Computed values

r²SCAN run on NbVC2 in R-3m, (10-14) surface finished: adsorption energy of the undissociated H2O molecule with the r²SCAN meta-GGA = -0.67 eV